Calculated properties

rhombohedral bismuth triiodide (R3̄, rhombohedral), Eu_Bi defect by r²SCAN+rVV10 with HSE06 band edges (remark: further charges may be stable) => spectral width of the emission at room temperature (e⁻ capture, initial q = 0) 0.30 eV
MgScGaO4 (Imma), O vacancy, site 8h at 0 0.01 0.25 by r²SCAN with HSE06 band edges (remark: further charges may be stable) => emission bandwidth at room temperature for hole capture by a center of charge +1 0.77 eV
Lu(SeO3)F (P21/m), F vacancy by r²SCAN with HSE06 band edges (remark: further charges may be stable) => emission bandwidth at room temperature for hole capture by a center of charge 0 0.65 eV
tin disulfide (SnS₂) (Fd3̄m, cubic), O_S defect by r²SCAN with HSE06 band edges => spectral width of the emission at room temperature (e⁻ capture, initial q = +1) 0.39 eV
CdMgTe₂ (Pmn2₁, orthorhombic), Cdᵢ defect by r²SCAN+rVV10 with HSE06 band edges (remark: further charges may be stable) => emission bandwidth at room temperature for hole capture by a center of charge 0 0.31 eV
magnesium germanium nitride (MgGeN₂) (Cm, monoclinic), Co_Mg defect, position 2a, x/a = 0, y/b = 0, z/c = 0 by r²SCAN with HSE06 band edges (remark: further charges may be stable) => spectral width of the emission at room temperature (e⁻ capture, initial q = +1) 0.45 eV
normal spinel magnesium orthotitanate, Al_Mg defect by r²SCAN with HSE06 band edges (remark: further charges may be stable) => emission bandwidth at room temperature for hole capture by a center of charge 0 0.43 eV
GaInS₃ (Cmc2₁, orthorhombic), N_S defect, position 4a, x/a = 0, y/b = 0.28, z/c = 0.24 by r²SCAN+rVV10 with HSE06 band edges => spectral width of the emission at room temperature (e⁻ capture, initial q = 0) 0.36 eV
K2NiF4-type calcium orthogermanate, v_Ca defect by r²SCAN with HSE06 band edges => spectral width of the emission at room temperature (e⁻ capture, initial q = -1) 0.76 eV
HZO (HfZrO₄) (P2₁, monoclinic), S_O defect, position 2a, x/a = 0.43, y/b = 0.14, z/c = 0.37 by r²SCAN with HSE06 band edges (remark: further charges may be stable) => spectral width of the emission at room temperature (e⁻ capture, initial q = +2) 0.95 eV
Ga2S3 (Imm2), O on S's site, site 2a at 0 0 0.24 by r²SCAN with HSE06 band edges => emission bandwidth at room temperature for hole capture by a center of charge -2 0.53 eV
lanthanum oxyorthosilicate (La₂SiO₅) (P2₁/c, monoclinic), Dy_La defect, Wyck. 4e, frac. coords [0.01, 0.12, 0.23] by r²SCAN with HSE06 band edges (remark: further charges may be stable) => spectral width of the emission at room temperature (e⁻ capture, initial q = +1) 0.65 eV